DFT results

Y3Mg3IrCuAl (P-6) was studied in r²SCAN, where its electric field gradient Vzz at Y equals 5.06 ×10²¹ V/m², its electric field gradient asymmetry η at the yttrium nucleus equals 0.46, its electric field gradient Vzz at Mg equals 0.31 ×10²¹ V/m², its electric field gradient asymmetry η at the magnesium nucleus equals 0.18, its Mg quadrupolar coupling magnitude equals 1.51 MHz and its highest NQR transition frequency for Mg equals 0.451 MHz.